DFT results

1. YSc2Pt2In3 [Amm2]: r2SCAN single-crystal elastic constant C11 118 GPa, single-crystal elastic constant C12 68.5 GPa, single-crystal elastic constant C13 75.9 GPa, single-crystal elastic constant C22 157 GPa, single-crystal elastic constant C23 81.8 GPa, single-crystal elastic constant C33 151 GPa
2. Sr₂W₂N₅ [C2/m, no. 12]: r2SCAN single-crystal elastic constant C11 155 GPa, single-crystal elastic constant C12 127 GPa, single-crystal elastic constant C13 55.3 GPa, single-crystal elastic constant C22 251 GPa, single-crystal elastic constant C23 106 GPa, single-crystal elastic constant C33 156 GPa
3. TaTeS [P2₁/m, no. 11]: r2SCAN+rVV10 single-crystal elastic constant C11 146 GPa, single-crystal elastic constant C12 42.8 GPa, single-crystal elastic constant C13 23.9 GPa, single-crystal elastic constant C22 104 GPa, single-crystal elastic constant C23 17.5 GPa, single-crystal elastic constant C33 35.9 GPa
4. Sr3AlSb3 [Cmce]: r2SCAN+rVV10 single-crystal elastic constant C11 70.0 GPa, single-crystal elastic constant C12 22.9 GPa, single-crystal elastic constant C13 18.5 GPa, single-crystal elastic constant C22 68.2 GPa, single-crystal elastic constant C23 24.3 GPa, single-crystal elastic constant C33 79.3 GPa
5. BaSrMgSbP [Cmc2₁, no. 36]: r2SCAN+rVV10 and r2SCAN single-crystal elastic constant C44 16.6 GPa, single-crystal elastic constant C55 33.5 GPa, single-crystal elastic constant C66 34.6 GPa
6. La₃NiGaS₇ [P6₃, no. 173]: r2SCAN single-crystal elastic constant C11 105 GPa, single-crystal elastic constant C12 33.7 GPa, single-crystal elastic constant C13 48.3 GPa, single-crystal elastic constant C33 62.5 GPa, single-crystal elastic constant C44 34.9 GPa
7. WFeSi [F-43m]: r2SCAN single-crystal elastic constant C11 425 GPa, single-crystal elastic constant C12 165 GPa, single-crystal elastic constant C44 141 GPa
8. Ni₁₂Zn₃Al [P4/mmm, no. 123]: r2SCAN single-crystal elastic constant C11 252 GPa, single-crystal elastic constant C12 167 GPa, single-crystal elastic constant C13 167 GPa, single-crystal elastic constant C33 253 GPa, single-crystal elastic constant C44 130 GPa, single-crystal elastic constant C66 130 GPa
9. Y₃RhIr₂ZnIn₂ [Amm2, no. 38]: r2SCAN single-crystal elastic constant C44 31.6 GPa, single-crystal elastic constant C55 52.1 GPa, single-crystal elastic constant C66 49.1 GPa
10. Y₂Sc₃Si₄ [P2₁/c, no. 14]: r2SCAN single-crystal elastic constant C46 3.7 GPa
11. ErAl₂Ge₂ [P-3m1, no. 164]: r2SCAN single-crystal elastic constant C11 123 GPa, single-crystal elastic constant C12 58.0 GPa, single-crystal elastic constant C13 55.1 GPa, single-crystal elastic constant C33 139 GPa, single-crystal elastic constant C44 59.4 GPa, single-crystal elastic constant C14 17.0 GPa
12. Mg₃AsN [P4/mbm, no. 127]: r2SCAN single-crystal elastic constant C11 203 GPa, single-crystal elastic constant C12 32.2 GPa, single-crystal elastic constant C13 50.0 GPa, single-crystal elastic constant C33 177 GPa, single-crystal elastic constant C44 86.8 GPa, single-crystal elastic constant C66 70.1 GPa
13. Hg₂ZnSe₃ [Cc, no. 9]: r2SCAN+rVV10 single-crystal elastic constant C46 -7.2 GPa
14. C₁₂H₈N₂NaO₈P [P-1, no. 2]: r2SCAN+rVV10 single-crystal elastic constant C24 -2.2 GPa, single-crystal elastic constant C25 -1.7 GPa, single-crystal elastic constant C26 8.4 GPa, single-crystal elastic constant C34 0.8 GPa, single-crystal elastic constant C35 1.0 GPa, single-crystal elastic constant C36 -0.8 GPa
15. strontium pernitride (SrN₂) [C2/c, no. 15]: r2SCAN single-crystal elastic constant C44 61.4 GPa, single-crystal elastic constant C55 43.8 GPa, single-crystal elastic constant C66 45.0 GPa, single-crystal elastic constant C15 -19.0 GPa, single-crystal elastic constant C25 22.7 GPa, single-crystal elastic constant C35 0.8 GPa
16. Ba₇Ir(BO₃)₆ [R-3, no. 148]: r2SCAN single-crystal elastic constant C11 100 GPa, single-crystal elastic constant C12 41.7 GPa, single-crystal elastic constant C13 61.2 GPa, single-crystal elastic constant C33 142 GPa, single-crystal elastic constant C44 32.9 GPa, single-crystal elastic constant C14 -0.9 GPa